First-principles data

At the r²SCAN + spin-orbit coupling level, Ag2CdSiTeS3 (space group Cm) (remark: The undoped crystal's own electrons and holes change the coefficient by 10 μV/K or more up to 10¹⁸ per cm³ at 900 K, and the second set's often at heavier doping and lower temperature too. Those values hang on the gap, and on giving electrons and holes the same relaxation time. r2SCAN usually makes a gap too narrow. HSE06 gives these bands a gap of 1.49 eV) shows an intrinsic thermopower at 600 K of -494 μV K⁻¹ and an intrinsic thermopower at 900 K of -334 μV K⁻¹.
According to r²SCAN + spin-orbit coupling, LaAlGe (space group I4₁md) (remark: The undoped crystal's own electrons and holes change the coefficient by 10 μV/K or more up to 10²⁰ per cm³ at 300 K, up to 10²¹ at 600 K and up to 10²¹ at 900 K, and the second set's often at heavier doping and lower temperature too. Those values, of which some even have their sign reversed, hang on the overlap, and on giving electrons and holes the same relaxation time. r2SCAN can close a real gap. HSE06 gives these bands no gap) has an intrinsic thermopower at 300 K of -8 μV K⁻¹, an intrinsic thermopower at 600 K of 1 μV K⁻¹ and an intrinsic thermopower at 900 K of -2 μV K⁻¹.
According to HSE06 + spin-orbit coupling, Sr₅Ca₃Si₄ (space group Pm) has an intrinsic thermopower at 600 K of -364 μV K⁻¹ and an intrinsic thermopower at 900 K of -309 μV K⁻¹.
According to r²SCAN + spin-orbit coupling, Ta₂Pt₃S₈ (space group Pbam) (remark: The undoped crystal's own electrons and holes change the coefficient by 10 μV/K or more up to 10¹⁸ per cm³ at 600 K and up to 10¹⁹ at 900 K, and the second set's often at heavier doping and lower temperature too. Those values, of which some even have their sign reversed, hang on the gap, and on giving electrons and holes the same relaxation time. r2SCAN usually makes a gap too narrow) has an intrinsic thermopower at 600 K of -360 μV K⁻¹ and an intrinsic thermopower at 900 K of -315 μV K⁻¹.
At the r²SCAN + spin-orbit coupling level, chalcopyrite CuGaTe2 (space group I-42d) (remark: The undoped crystal's own electrons and holes change the coefficient by 10 μV/K or more up to 10¹⁹ per cm³ at 900 K, and the second set's often at heavier doping and lower temperature too. Those values hang on the gap, and on giving electrons and holes the same relaxation time. r2SCAN usually makes a gap too narrow. HSE06 gives these bands a gap of 1.18 eV) shows a Sa (undoped, 600 K) of -276 μV K⁻¹, a Sa (undoped, 900 K) of -173 μV K⁻¹, a thermoelectric power of the undoped crystal parallel to the c axis at 600 K of -218 μV K⁻¹ and a thermoelectric power of the undoped crystal parallel to the c axis at 900 K of -106 μV K⁻¹.
At the r²SCAN + spin-orbit coupling level, CoP₂ (space group P2₁/c) (remark: The undoped crystal's own electrons and holes change the coefficient by 10 μV/K or more up to 10¹⁹ per cm³ at 600 K and up to 10²⁰ at 900 K, and the second set's often at heavier doping and lower temperature too. Those values hang on the gap, and on giving electrons and holes the same relaxation time. r2SCAN usually makes a gap too narrow. HSE06 gives these bands a gap of 0.77 eV) shows an intrinsic thermopower at 300 K of 242 μV K⁻¹, an intrinsic thermopower at 600 K of 97 μV K⁻¹ and an intrinsic thermopower at 900 K of 46 μV K⁻¹.
At the r²SCAN + spin-orbit coupling level, Ag₅(PO₄)F₂ (space group Amm2) (remark: The undoped crystal's own electrons and holes change the coefficient by 10 μV/K or more up to 10¹⁸ per cm³ at 300 K, up to 10¹⁹ at 600 K and up to 10²⁰ at 900 K, and the second set's often at heavier doping and lower temperature too. Those values, of which some even have their sign reversed, hang on the gap, and on giving electrons and holes the same relaxation time. r2SCAN usually makes a gap too narrow. HSE06 gives these bands a gap of 1.47 eV) shows a thermoelectric power of the undoped crystal parallel to the c axis at 300 K of -392 μV K⁻¹, a thermoelectric power of the undoped crystal parallel to the c axis at 600 K of -219 μV K⁻¹ and a thermoelectric power of the undoped crystal parallel to the c axis at 900 K of -172 μV K⁻¹.
At the r²SCAN + spin-orbit coupling level, Ti₂TeSe₆ (space group C2/m) (remark: The undoped crystal's own electrons and holes change the coefficient by 10 μV/K or more up to 10¹⁹ per cm³ at 300 K, up to 10²⁰ at 600 K and up to 10²⁰ at 900 K, and the second set's often at heavier doping and lower temperature too. Those values hang on the gap, and on giving electrons and holes the same relaxation time. r2SCAN usually makes a gap too narrow. HSE06 gives these bands a gap of 0.38 eV) shows an undoped Seebeck coefficient along the third-best conducting direction at 300 K of 63 μV K⁻¹, an undoped Seebeck coefficient along the third-best conducting direction at 600 K of 64 μV K⁻¹ and an undoped Seebeck coefficient along the third-best conducting direction at 900 K of 80 μV K⁻¹.
At the r²SCAN + spin-orbit coupling level, SrBiS₂F (space group P4/nmm) (remark: The undoped crystal's own electrons and holes change the coefficient by 10 μV/K or more up to 10¹⁸ per cm³ at 600 K and up to 10¹⁹ at 900 K, and the second set's often at heavier doping and lower temperature too. Those values, of which some even have their sign reversed, hang on the gap, and on giving electrons and holes the same relaxation time. r2SCAN usually makes a gap too narrow. HSE06 gives these bands a gap of 0.70 eV) shows an intrinsic thermopower at 300 K of -217 μV K⁻¹, an intrinsic thermopower at 600 K of -140 μV K⁻¹ and an intrinsic thermopower at 900 K of -120 μV K⁻¹.
According to HSE06 + spin-orbit coupling, Pd₃Bi₂S₂ (space group C2/m) has an intrinsic thermopower along the most conductive direction at 300 K of -2 μV K⁻¹, an intrinsic thermopower along the most conductive direction at 600 K of -6 μV K⁻¹, an intrinsic thermopower along the most conductive direction at 900 K of -9 μV K⁻¹, a thermoelectric power of the undoped crystal along its second-best conducting axis at 300 K of -9 μV K⁻¹, a thermoelectric power of the undoped crystal along its second-best conducting axis at 600 K of -15 μV K⁻¹ and a thermoelectric power of the undoped crystal along its second-best conducting axis at 900 K of -18 μV K⁻¹.
At the r²SCAN + spin-orbit coupling level, AuAlTe2 (space group Ibam) shows a Sa (undoped, 600 K) of -708 μV K⁻¹, a Sa (undoped, 900 K) of -494 μV K⁻¹, a Seebeck tensor component Sbb at 600 K without doping of -92 μV K⁻¹, a Seebeck tensor component Sbb at 900 K without doping of -89 μV K⁻¹, a thermoelectric power of the undoped crystal parallel to the c axis at 600 K of 28 μV K⁻¹ and a thermoelectric power of the undoped crystal parallel to the c axis at 900 K of 11 μV K⁻¹.
At the r²SCAN + spin-orbit coupling level, K₅Te₃ (space group I4/m) (remark: The undoped crystal's own electrons and holes change the coefficient by 10 μV/K or more up to 10¹⁹ per cm³ at 300 K, up to 10²¹ at 600 K and up to 10²¹ at 900 K, and the second set's often at heavier doping and lower temperature too. Those values, of which some even have their sign reversed, hang on the gap, and on giving electrons and holes the same relaxation time. r2SCAN usually makes a gap too narrow. HSE06 gives these bands a gap of 0.75 eV; The holes are so heavy that they may hop rather than move in bands, which the calculation assumes) shows an intrinsic thermopower at 300 K of -569 μV K⁻¹, an intrinsic thermopower at 600 K of -303 μV K⁻¹ and an intrinsic thermopower at 900 K of -211 μV K⁻¹.